Computed values

r²SCAN+rVV10 with HSE06 band edges gives orthorhombic Ti3B4 (001) on a cubic ScPtSb (110) substrate (remark: this method failed a lab check: a barrier's change between two metals on one substrate) a barrier height Φ_Bn of 0.78 eV and a barrier height Φ_Bp of 0.00 eV. r²SCAN+rVV10 with HSE06 band edges gives the indium (101)/niobium pentoxide (111) interface a barrier height Φ_Bn of 0.46 eV. r²SCAN with HSE06 band edges predicts that the Ni2In/aluminum arsenide (110) interface (remark: this method failed its lab check) has a barrier height Φ_Bn of 0.94 eV and a barrier height Φ_Bp of 1.06 eV. r²SCAN with HSE06 band edges predicts that the NiGa/gallium arsenide (110) interface (remark: this method failed a lab check: a barrier's change between two contacts on one III–V crystal; this method failed a lab check: a barrier's change between two nitrides or other such compounds on Si or Ge) has a barrier height Φ_Bn of 0.627 eV and a barrier height Φ_Bp of 0.598 eV. r²SCAN with HSE06 band edges predicts that the lanthanum dihydride/3C-SiC (001) interface (remark: this method failed its lab check) has a barrier height Φ_Bn of 0.66 eV and a barrier height Φ_Bp of 1.57 eV. r²SCAN+rVV10 with HSE06 band edges gives monolayer ZrSe2 on TaC(100) (remark: this method failed a lab check: a barrier's change between two contacts, against spectra) a barrier height Φ_Bn of 0.220 eV and a barrier height Φ_Bp of 0.822 eV. r²SCAN with HSE06 band edges gives the YIn/In2AsP (001) interface (remark: this method failed its lab check) a barrier height Φ_Bn of -0.44 eV and a barrier height Φ_Bp of 1.19 eV. r²SCAN with HSE06 band edges gives the nickel monoboride/silicon (111) interface (remark: this method failed its lab check) a barrier height Φ_Bn of 0.58 eV and a barrier height Φ_Bp of 0.54 eV. r²SCAN with HSE06 band edges predicts that the Ti3Cu4/silicon (110) interface (remark: this method failed its lab check) has a barrier height Φ_Bn of 0.38 eV and a barrier height Φ_Bp of 0.74 eV. r²SCAN+rVV10 with HSE06 band edges gives P63/mmc Tl(0001) on P42/mnm TiO2(100) (remark: this method failed a lab check: a barrier's change between two metals on one substrate) a barrier height Φ_Bn of 0.457 eV and a barrier height Φ_Bp of 2.92 eV. r²SCAN+rVV10 with HSE06 band edges gives the nickel (001)/zinc oxide (10−10) interface a barrier height Φ_Bn of 0.24 eV. Experimentally, Ni on ZnO has a Schottky barrier for electrons of 0.613 eV (film, I-V characteristics). r²SCAN with HSE06 band edges predicts that Ag on CdS(000-1) (remark: this method failed a lab check: a barrier's change between two contacts on one III–V crystal; this method failed a lab check: a barrier's change between two nitrides or other such compounds on Si or Ge) has a barrier height Φ_Bn of 0.257 eV and a barrier height Φ_Bp of 1.91 eV. Experiment gives Ag on CdS a Schottky barrier for electrons of 0.56 eV (298 K, vacuum-cleaved surface, photoresponse). r²SCAN with HSE06 band edges gives the cobalt aluminide/3C-SiC (110) interface (remark: this method failed its lab check) a barrier height Φ_Bn of 0.62 eV and a barrier height Φ_Bp of 1.60 eV. r²SCAN+rVV10 with HSE06 band edges predicts that the rhodium (111)/Zr-terminated strontium zirconate (101) interface has a barrier height Φ_Bn of 2.45 eV. r²SCAN+rVV10 with HSE06 band edges predicts that Pa-3 CuS2(110) on Ia-3 Sc2O3(110) (remark: this method failed a lab check: a barrier's change between two metals on one substrate) has a barrier height Φ_Bn of 3.19 eV and a barrier height Φ_Bp of 2.50 eV.